When Ta₃Te₄Se₂ [P3m1, no. 156] is calculated with r2SCAN+rVV10, the average Ta Bader charge is 1.40 e, the average Te Bader charge is -0.62 e and the average Se Bader charge is -0.86 e.
We ran PET-OMAD-S (machine-learned potential) on PdAu₃Zn₄ [P4/mmm, no. 123] and found that its softest optical mode frequency at q = 0 (negative if unstable) is 47.74 cm-1.
When the neutral oxygen vacancy (site 2 of 3) in V₃O₇ [Pmmn, no. 59] (supercell size: 40 atoms, chemical potential limit: V-rich) is calculated with BEEF-vdW (remark: doubtful: it includes the strain energy of another functional's geometry), the formation enthalpy is -0.84 eV.
We ran DFT-r2SCAN on Fe₂Ni₅Ir₂ [C2/m, no. 12] and found that its Js is 1.18 T and its spin polarisation at the Fermi level is -52 %.
We ran r2SCAN+rVV10 on a 2D sheet of NiO₂ [P6₃mc, no. 186] (1 monolayer) and found that its cleaving energy is 0.37 J/m2.
When the CrNi₁₄Ga(101) surface [P4/mmm, no. 123] is calculated with DFT-r2SCAN, the hydrogen adsorption energy calculated with the r²SCAN functional is -0.74 eV, the chlorine adsorption energy calculated with the r²SCAN functional is -1.82 eV and the E_ads(H) − E_ads(Cl) (r2SCAN) is 1.09 eV.
When Ta7Ni [Pm-3] is calculated with DFT-r2SCAN, the D(E) averaged from about 0.2 eV below to about 0.2 eV above EF is 1.164 states/eV per atom, the shear modulus (VRH average) is 80.90 GPa, the Hill-averaged Young's modulus is 214.5 GPa, the stiffness matrix element C11 is 334.8 GPa, the stiffness matrix element C12 is 139.8 GPa and the stiffness matrix element C44 is 71.40 GPa.
We ran r2SCAN + spin-orbit coupling on TiMnRhIr [F4̄3m, no. 216] and found that its orbital magnetic moment of manganese with spins along the a axis is 0.021 Bohr magnetons, its orbital magnetic moment of rhodium with spins along the a axis is 0.021 Bohr magnetons and its orbital magnetic moment of iridium with spins along the a axis is 0.023 Bohr magnetons.